TiRu4Pt (space group F-43m)
functional: SCAN+rVV10
volume of the unit cell (24 atoms): 351.6 Å³

RbAgPu2Cl8 (space group P2/m)
functional: r2SCAN+rVV10
volume of the unit cell (Z = 1): 360.0 Å³
volume per atom: 30.00 Å³

W3MoS4Te3Se (space group Pm)
functional: MACE-MPA-0+D3(BJ) (machine-learned potential)
volume of the unit cell: 244.5 Å³
number of formula units Z: 1

Ag2Zn3ZrF12 (space group P4/mmm)
functional: r²SCAN
volume of the unit cell (18 atoms): 264.4 Å³

CdSnGe2O7 (space group C2)
functional: GGA-PBEsol
volume of the unit cell (Z = 2): 284.9 Å³

LaCN2Cl (space group P21/m)
functional: GGA-PBEsol
volume of the unit cell: 155.1 Å³
number of formula units Z: 2

hexagonal close-packed Ti
functional: PET-OMat-S (machine-learned potential)
volume of the unit cell (2 atoms): 34.66 Å³

RbTa7Mo2N10 (space group P-6m2)
functional: r2SCAN+rVV10
volume of the unit cell (Z = 1): 221.4 Å³

WRuCo (space group P63/mmc)
functional: DFT-LDA
volume of the unit cell: 75.97 Å³
number of atoms in the cell: 6

monoclinic Na2CO3
functional: GGA-PBEsol
volume of the unit cell (Z = 4): 274.5 Å³

ZnGaSnBi3 (space group C2)
functional: GGA-PBEsol
volume of the unit cell (12 atoms): 401.0 Å³

LaYO2Te (space group I4mm)
functional: r2SCAN+D3(BJ)
volume of the unit cell: 204.9 Å³
number of formula units Z: 2

In3P2As (space group P3m1)
functional: DFT-LDA
volume of the unit cell (6 atoms): 154.7 Å³

HfSn2SiO8 (space group Immm)
functional: HSE
volume of the unit cell: 266.3 Å³
number of formula units Z: 2

CdGaBiTe (space group R3m)
functional: PET-OMAD-S (machine-learned potential)
volume of the unit cell (hexagonal axes, Z = 3): 394.4 Å³

L12 Nb3Si
functional: GGA-PBE
volume of the unit cell: 67.15 Å³
number of atoms in the cell: 4
volume per atom: 16.79 Å³